Simulation summary

CaPb3F8 (space group Pm-3m) by PET-MAD-S 1.6 (machine-learned potential) => bulk modulus K 75 GPa
Ti6Al2O (space group Fm-3m) by MACE-MPA-0 (machine-learned potential) => bulk modulus K 148 GPa
Cd3BeTe4 (space group P-43m) by r2SCAN+rVV10 => bulk modulus K 46 GPa
Fe3Cr12S20 (space group P-1) by r2SCAN => bulk modulus K 79 GPa
Y4Pt3Zn (space group Pmm2) by r2SCAN => bulk modulus K 96 GPa
CdAl4Sb4S (space group R3m) by r2SCAN+rVV10 => bulk modulus K 57 GPa
Ti5TaSb2 (space group P-4m2) by r2SCAN => bulk modulus K 131 GPa
Y2MgSnC (space group P4/mmm) by r2SCAN => bulk modulus K 84 GPa
NdRuGe (space group P4/nmm) by r2SCAN => bulk modulus K 87 GPa
Sr2V2O7 (space group C2/m) by r2SCAN => bulk modulus K 65 GPa
Cs2MnCl4 (space group I4/mmm) by HISS (remark: not the ground state) => bulk modulus K 20 GPa
stannite Cu2CdGeSe4 (space group I-42m) by r2SCAN => bulk modulus K 64 GPa
EuCuOSe (space group P4/nmm) by r2SCAN => bulk modulus K 60 GPa
CoBO3 (space group R-3c) by r2SCAN+U => bulk modulus K 241 GPa
Ti3RuZn2 (space group P4/mmm) by PBEsol => bulk modulus K 154 GPa
Nb4SiC3 MAX phase by r2SCAN+rVV10 => bulk modulus K 257 GPa